Compound; Space group; Case; Functional; Result
Ag3Au3Mg2; Immm, #71; -; DFT-r2SCAN; "unscreened Drude plasma frequency ħω_p 7.08 eV; smallest eigenvalue of the unscreened plasma frequency tensor 6.84 eV; plasmonic figure of merit −ε′/ε″ at 633 nm 2.7; opaque-surface solar absorptance α_sol 18 %; visible transmittance T_vis at a film thickness of 10 nm 42 %; width of the energy range where the principal components of Re ε differ in sign 0.00 eV"
CdPt3; Cmmm, #65; -; DFT-PBEsol; "N(E) within ~0.2 eV of EF 0.760 states/eV per atom; Fermi velocity averaged over the Fermi surface 4.929 10⁵ m/s; unscreened plasma energy averaged over polarisation directions 6.701 eV; bulk resistivity × MFP, directional mean 6.798 10⁻¹⁶ Ω m²"
Bi3InMnSc; P3m1, #156; -; PET-OMat, harmonic, on a structure that the potential relaxed and DFT didn't; "frequency of the softest zone-centre optic mode with a machine-learning interatomic potential (negative when imaginary) 5 cm^-1; ω_max(Γ) (MLIP, no LO-TO splitting) 246 cm^-1; lowest vibrational wavenumber among modes that double the unit cell (machine-learned force field, negative when imaginary) -37 cm^-1; largest imaginary phonon frequency from a machine-learning potential (given as negative, 0 if none) -37 cm^-1; MLIP maximum phonon frequency 246 cm^-1"
CoInSe3Ta; P21/m, #11; -; DFT-HSE06; calculated bandgap energy 0.2 eV
SrBi2HfO6; R3; -; DFT-r2SCAN; "calculated min. direct gap 3.57 eV; calculated SOC-corrected band gap 2.83 eV"
Zr2RuSi2; Immm; +1% uniaxial strain along [001]; DFT (LDA); calculated bandgap energy 0.0 eV
MgO8V3; P21/c, #14; -; r2SCAN+U; "⟨q_Bader⟩(Mg) 1.78 e; ⟨q_Bader⟩(V) 2.28 e; ⟨q_Bader⟩(O) -1.08 e"
Cu2NiSe4Si; Fmm2, #42; -; DFT-r2SCAN; average volume per atom 21 A^3/atom